DFT results

With DFT (r2SCAN), we obtain for hexagonal La3RhIn3Ge2 (lanthanum rhodium indium germanide) [P-62m, No. 189] a bulk modulus K of 74 GPa.

Calculations on tetragonal intermetallic WFe3Al2 [P4/mmm, No. 123] with DFT (r2SCAN) yield a bulk modulus K of 152 GPa.

With DFT (r2SCAN), we obtain for tetragonal intermetallic TiAgIn2 [P4/mmm, No. 123] a bulk modulus K of 91 GPa.

With DFT (r2SCAN), we obtain for YPd5Hg2 [I4/mmm] a bulk modulus K of 131 GPa.

Calculations on Li2B4O7 [I41cd] with vdW-DF2, Reuss's bound, as under hydrostatic pressure yield a bulk modulus K of 38 GPa.

With DFT (r2SCAN), we obtain for cubic LaAcAl2O6 (lanthanum actinium aluminum oxide) [Fm-3m, No. 225] a bulk modulus K of 207 GPa.

Calculations on triclinic Cr4O7 (chromium oxide) [P-1, No. 2] with DFT (r2SCAN) yield a bulk modulus K of 224 GPa.

With r²SCAN+U+rVV10, we obtain for FeSb2F12 [P-1] a bulk modulus K of 27 GPa.

With DFT (PBEsol), we obtain for Ca4MgZnO6 [C2/m] a bulk modulus K of 129 GPa.

Calculations on triclinic TcTi3AlCo8Si16O51 [P1, No. 1] with r²SCAN+U+rVV10 yield a bulk modulus K of 61 GPa.

Calculations on rhombohedral Ca2AsI [R-3m, No. 166] with r²SCAN+rVV10 yield a bulk modulus K of 36 GPa.

Calculations on monoclinic ScTe5 (scandium telluride) [Cm, No. 8] with r²SCAN+rVV10 yield a bulk modulus K of 31 GPa.